Calculated properties

Formula & Symmetry & System & Method & Result \\
\hline
rhombohedral CsClF$_6$ & R$\bar{3}$ & - & PBEsol+D3 & E$_f$ -1.45 eV/atom \\
monoclinic CuNbO$_3$ & C2/m & gap: HSE06, wavelength: 589, thickness: 500 & r2SCAN with independent particles and HSE06's gap, at 589 nm & n at 589 nm (for ħω < direct E$_g$) 2.446; birefringence at 589 nm (if below the direct band gap) 0.252 \\
rhombohedral InSnTe$_2$ & R$\bar{3}$m & - & LDA & net magnetic moment μ 0.00 μB/atom \\
trigonal FeTi$_3$S$_6$ & P$\bar{3}$1c & - & r2SCAN & rms displacement of Fe along c at 298 K 0.101 angstrom; rms thermal displacement of Fe atoms normal to the c axis at 298 K 0.166 angstrom; rms displacement of Ti along c at 298 K 0.080 angstrom; rms thermal displacement of Ti atoms normal to the c axis at 298 K 0.095 angstrom; rms displacement of S along c at 298 K 0.086 angstrom; rms thermal displacement of S atoms normal to the c axis at 298 K 0.082 angstrom \\